Simulation summary

[DFT (r2SCAN)] CaCd₂ZnSe₄ (space group R3m): cell volume V (hexagonal axes, Z = 3) = 689.3 Å³
[DFT (LDA)] monoclinic HfO₂: cell volume V = 132.1 Å³, number of atoms in the cell = 12
[PET-OMat-S (machine-learned potential)] Pd5Pb (space group R32): cell volume V (hexagonal axes, Z = 3) = 299.6 Å³
[DFT (r2SCAN)] Nb2V2C3 (space group C2/m): cell volume V = 159.6 Å³, number of atoms in the cell = 14, volume per atom = 11.40 Å³
[DFT (r2SCAN)] Zr₃GeN (space group Cmcm): cell volume V = 337.8 Å³, number of atoms in the cell = 20
[hybrid DFT (HSE06)] SrCaRu₂Ge₂ (space group P4mm): cell volume V = 132.4 Å³, number of atoms in the cell = 6, volume per atom = 22.06 Å³
[r²SCAN+rVV10] GaNbSbO5 (space group P21/c): cell volume V = 417.0 Å³, number of formula units Z = 4
[PET-OMat-S (machine-learned potential)] Mo₂Nb₃N₅ (space group P-6m2): cell volume V (10 atoms) = 107.4 Å³
[MACE-MPA-0 (machine-learned potential)] LaNdCuO₄ (space group I4mm): cell volume V (Z = 2) = 200.1 Å³
[PET-MAD-S 1.6 (machine-learned potential)] AgInZrSe₃ (space group P2₁/m): cell volume V (Z = 2) = 305.4 Å³
[DFT (PBEsol)] Y₂ZrZn₃ (space group C2/m): cell volume V (Z = 2) = 243.9 Å³, volume per atom = 20.32 Å³
[DFT (r2SCAN)] γ-TeO₂: cell volume V = 190.2 Å³, number of formula units Z = 4
[PET-OMat-S (machine-learned potential)] Sb₂RuAlO₆ (space group C2/m): cell volume V (20 atoms) = 243.2 Å³
[MACE-MPA-0 (machine-learned potential)] NiPd₂Si₄ (space group C2/m): cell volume V = 207.5 Å³, number of formula units Z = 2
[DFT (PBE)] HfSnTi₂O₈ (space group P2): cell volume V (12 atoms) = 156.1 Å³
[r²SCAN+rVV10] Cs₂V₄O₁₁ (space group Pmm2): cell volume V = 281.7 Å³, number of atoms in the cell = 17
[PET-MAD-S 1.6 (machine-learned potential)] MgHg₃S₄ (space group P-4m2): cell volume V = 201.8 Å³, number of formula units Z = 1
[RPBE] InAs (space group Pa-3): cell volume V = 444.0 Å³, number of formula units Z = 8, volume per atom = 27.75 Å³
[DFT (r2SCAN)] CeFeCoP₂ (space group I-4m2): cell volume V (Z = 2) = 146.6 Å³
[DFT (PBE)] Mg₂GeSiN₄ (space group Pc): cell volume V = 182.9 Å³, number of atoms in the cell = 16
[DFT (r2SCAN)] Y₂Pd₆B (space group P4/mmm): cell volume V = 147.0 Å³, number of formula units Z = 1
[PET-OMAD-S (machine-learned potential)] PbGe (space group F-43m): cell volume V = 252.8 Å³, number of formula units Z = 4, volume per atom = 31.60 Å³
[PET-OMat-S (machine-learned potential)] NbW2TiC4 (space group Cmm2): cell volume V (16 atoms) = 173.7 Å³, volume per atom = 10.85 Å³
[DFT (PBEsol)] rock-salt NaI: cell volume V = 263.1 Å³, number of atoms in the cell = 8
[PET-MAD-S 1.6 (machine-learned potential)] Sr₄Au₆GaSi (space group Fmm2): cell volume V (Z = 4) = 1212 Å³
[DFT (r2SCAN)] PbSO3 (space group P21/m): cell volume V = 147.0 Å³, number of formula units Z = 2, volume per atom = 14.70 Å³
[vdW-DF2] trigonal CsNO₃: cell volume V (Z = 9) = 831.1 Å³
[r²SCAN+D3(BJ)] Bi₅SbSe₄Te₅ (space group P3m1): cell volume V (Z = 1) = 477.0 Å³
[DFT (PBEsol)] WCo₂B₄ (space group Immm): cell volume V = 113.0 Å³, number of formula units Z = 2
[DFT (r2SCAN)] CsAl(SO₄)₂ (space group P-3m1): cell volume V (Z = 1) = 185.4 Å³
[DFT (PBEsol)] Ti2GeSi3 (space group C2): cell volume V = 170.5 Å³, number of formula units Z = 2, volume per atom = 14.21 Å³
[hybrid DFT (HSE06)] Ag2Zn2AlGaTe6 (space group P1): cell volume V = 363.4 Å³, number of formula units Z = 1